Computed values

zinc-blende ZnS (F-43m)
functional: PBE
volume of the conventional unit cell: 161.1 Å³
number of formula units Z: 4

Li2CdGeO4 (Pmn21)
functional: r2SCAN
conventional cell volume: 185.6 Å³
number of formula units Z: 2
volume per atom: 11.60 Å³